[r2SCAN] CmP3O9·3H2O (P-6, No. 174): distance between the nearest hydrogen and oxygen atoms = 0.97 Å, distance between the nearest phosphorus and oxygen atoms = 1.49 Å, nearest-neighbour distance d(Cm–O) = 2.47 Å
[r2SCAN] ScZrAs2 (I41/amd, No. 141): distance between the nearest scandium and arsenic atoms = 2.72 Å, distance between the nearest zirconium and arsenic atoms = 2.73 Å
[r2SCAN+rVV10] Ni2Te3 (R-3m, No. 166): NN Ni–Ni separation = 2.46 Å, distance between the nearest nickel and tellurium atoms = 2.49 Å
[r2SCAN+U+rVV10] Fe2PdCl8 (C2/m, No. 12): distance between the nearest iron and chlorine atoms = 2.14 Å, distance between the nearest palladium and chlorine atoms = 2.33 Å
[r2SCAN+rVV10] Rb3InPu3S8 (R-3m, No. 166): distance between the nearest indium and sulfur atoms = 2.68 Å, distance between the nearest plutonium and sulfur atoms = 2.77 Å, distance between the nearest rubidium and sulfur atoms = 3.31 Å
[r2SCAN+rVV10] C17H19ClN2S (Pc, No. 7): distance between the nearest hydrogen and nitrogen atoms = 1.03 Å, distance between the nearest carbon and hydrogen atoms = 1.08 Å, distance between the nearest carbon and nitrogen atoms = 1.32 Å, NN C–C separation = 1.38 Å, distance between the nearest carbon and sulfur atoms = 1.74 Å, distance between the nearest hydrogen and chlorine atoms = 2.13 Å
[r2SCAN] K2TlCd2F7 (I4/mmm): distance between the nearest cadmium and fluorine atoms = 2.18 Å, distance between the nearest potassium and fluorine atoms = 2.53 Å, distance between the nearest thallium and fluorine atoms = 3.11 Å
[r2SCAN+U] V7(PO4)6 (P-1, No. 2): distance between the nearest phosphorus and oxygen atoms = 1.49 Å, distance between the nearest vanadium and oxygen atoms = 1.90 Å
[r2SCAN] CaY3Mg4 (P4/mmm): distance between the nearest yttrium and magnesium atoms = 3.31 Å, distance between the nearest calcium and magnesium atoms = 3.36 Å
[r2SCAN+rVV10] Ag4AuTe5 (I4/m, No. 87): distance between the nearest gold and tellurium atoms = 2.80 Å, distance between the nearest silver and tellurium atoms = 2.85 Å
[r2SCAN+rVV10] C11H12AgBrN2 (P-1): distance between the nearest carbon and hydrogen atoms = 1.08 Å, distance between the nearest carbon and nitrogen atoms = 1.35 Å, NN C–C separation = 1.36 Å, distance between the nearest silver and carbon atoms = 2.08 Å, distance between the nearest silver and bromine atoms = 2.47 Å
[r2SCAN] La2CuGe2 (C2/m, No. 12): distance between the nearest copper and germanium atoms = 2.47 Å, distance between the nearest lanthanum and germanium atoms = 3.14 Å
[r2SCAN] Ta6CrAl (Pm-3, No. 200): NN Ta–Ta separation = 2.55 Å, distance between the nearest tantalum and chromium atoms = 2.88 Å, distance between the nearest tantalum and aluminum atoms = 2.89 Å
[r2SCAN] ScTiCu4ZnAl (P4/mmm, No. 123): distance between the nearest copper and zinc atoms = 2.57 Å, distance between the nearest titanium and copper atoms = 2.57 Å, distance between the nearest copper and aluminum atoms = 2.67 Å, distance between the nearest scandium and copper atoms = 2.67 Å
[r2SCAN+rVV10] MnSeS (C2/m, No. 12): distance between the nearest manganese and sulfur atoms = 2.34 Å, distance between the nearest manganese and selenium atoms = 2.46 Å
[r2SCAN] Sr2GdTaO6 (C2/m): distance between the nearest tantalum and oxygen atoms = 1.99 Å, distance between the nearest gadolinium and oxygen atoms = 2.27 Å, distance between the nearest strontium and oxygen atoms = 2.50 Å
[r2SCAN] Ta2NiAl (P4mm, No. 99): distance between the nearest nickel and aluminum atoms = 2.45 Å, distance between the nearest tantalum and nickel atoms = 2.69 Å, NN Ta–Ta separation = 2.82 Å
[r2SCAN] Mn2Co3Ge (P-3m1): distance between the nearest cobalt and germanium atoms = 2.45 Å, distance between the nearest manganese and cobalt atoms = 2.45 Å
[r2SCAN] YAg3Se3 (R-3, No. 148): distance between the nearest silver and selenium atoms = 2.66 Å, distance between the nearest yttrium and selenium atoms = 2.89 Å
[r2SCAN] Rh3SiB (P21/m, No. 11): distance between the nearest rhodium and boron atoms = 2.04 Å, distance between the nearest rhodium and silicon atoms = 2.37 Å
[r2SCAN] Ti3P2 (Pnma): distance between the nearest titanium and phosphorus atoms = 2.45 Å
[r2SCAN] LuAuSi (P-6m2, No. 187): distance between the nearest gold and silicon atoms = 2.52 Å, distance between the nearest lutetium and silicon atoms = 2.90 Å, distance between the nearest lutetium and gold atoms = 2.93 Å
[r2SCAN+rVV10] C16H15N3O2 (P-1, No. 2): distance between the nearest hydrogen and nitrogen atoms = 1.03 Å, distance between the nearest carbon and hydrogen atoms = 1.08 Å, distance between the nearest carbon and oxygen atoms = 1.22 Å, distance between the nearest carbon and nitrogen atoms = 1.33 Å, NN C–C separation = 1.37 Å
[r2SCAN] Ag2MnGeS4 (I-42m, No. 121): distance between the nearest germanium and sulfur atoms = 2.24 Å, distance between the nearest manganese and sulfur atoms = 2.43 Å, distance between the nearest silver and sulfur atoms = 2.54 Å